Task: estimate the PBEsol result for CaScSb2 [I4/mmm].
Answer: conventional cell volume (Z = 4) 432.4 Å³

Task: estimate the PBE+D3 result for rhombohedral Sb₂Se₃ [R3̄m, rhombohedral].
Answer: conventional cell volume (hexagonal axes) 409.3 Å³, number of atoms in the cell 15 and volume per atom 27.29 Å³

Q: What does PET-OMat-S (machine-learned potential) give for Zn₂Ni₂PtIrTi₂ [P4̄m2, tetragonal]?
A: The conventional cell volume is 111.1 Å³ and the number of formula units Z is 1.

Task: estimate the r2SCAN result for AlGa₂Cu₂ [P3̄m1, trigonal].
Answer: conventional cell volume (5 atoms) 73.75 Å³

Q: What does r2SCAN+rVV10 give for UPdBa₂S₆ [C2/m, monoclinic]?
A: The conventional cell volume is 494.8 Å³ and the number of formula units Z is 2.

Task: estimate the PBEsol result for Sc₃NdO₈ [Cm, monoclinic].
Answer: conventional cell volume (24 atoms) 272.2 Å³

Task: estimate the rVV10 result for titanite-type CaSi₂O₅ [C2/c, monoclinic].
Answer: conventional cell volume 331.5 Å³ and number of formula units Z 4

Task: estimate the r2SCAN result for 1T-HfTe₂.
Answer: conventional cell volume 97.59 Å³ and number of atoms in the cell 3